First-principles data

Rb3Sr2NpS6 in No. 12; r2SCAN+rVV10; hull distance 12 meV per atom; cohesive energy per atom 4.35 eV per atom; ρ 4.07 g cm⁻³; E_form (SOC) -1.876 eV per atom
GeSiS3 in P21/c; r2SCAN+rVV10; hull distance 26 meV per atom; cohesive energy per atom 4.17 eV per atom; ρ 2.82 g cm⁻³